Ir3Ru [P4/mmm, #123]
functional: r²SCAN+SOC
unit cell volume (4 atoms): 56.17 Å³
volume per atom: 14.04 Å³